Simulation summary

## cubic Al12Mg16Sc (space group I-43m)
r²SCAN results
energy above the hull (EAH): 18 meV atom⁻¹
cohesion energy: 2.63 eV/atom
density of states at the Fermi level: 0.39 per eV per atom
bare electronic specific heat coefficient γ: 26.7 mJ/(mol K²)
mass density: 2.22 g/cm³

## rhombohedral Hf4ScC3N2 (space group R-3m)
r²SCAN results
energy above the hull (EAH): 4 meV atom⁻¹
cohesion energy: 7.71 eV/atom
density of states at the Fermi level: 0.14 per eV per atom
bare electronic specific heat coefficient γ: 3.3 mJ/(mol K²)
mass density: 11.28 g/cm³
SOC-corrected formation energy: -1.520 eV/atom

## monoclinic Pt2Y6S (space group P21/c)
r²SCAN results
energy above the hull (EAH): 34 meV atom⁻¹
cohesion energy: 5.48 eV/atom
density of states at the Fermi level: 0.82 per eV per atom
bare electronic specific heat coefficient γ: 17.46 mJ/(mol K²)
mass density: 6.68 g/cm³
SOC-corrected formation energy: -1.136 eV/atom

## Ba2Ag15Ga2 (space group R-3m)
r²SCAN results
energy above the hull (EAH): 57 meV atom⁻¹
cohesion energy: 2.87 eV/atom
density of states at the Fermi level: 0.40 per eV per atom
bare electronic specific heat coefficient γ: 18.1 mJ/(mol K²)
mass density: 8.60 g/cm³